TiSi2(010) [Cmcm]/AlN(10-10) interface; r2SCAN+rVV10 (remark: this method failed a lab check: work of separation); interface separation energy: 2.35 J/m^2
C17H20AlNS [P-1]; r2SCAN+rVV10; nitrogen 2p occupation number per atom: 3.6; centroid of the occupied N 2p PDOS (E_VBM = 0): -5.10 eV; hydrogen 1s occupation number per atom: 0.8; centroid of the occupied H 1s PDOS (E_VBM = 0): -5.49 eV; aluminum 3p occupation number per atom: 1.2; centroid of the occupied Al 3p PDOS (E_VBM = 0): -3.19 eV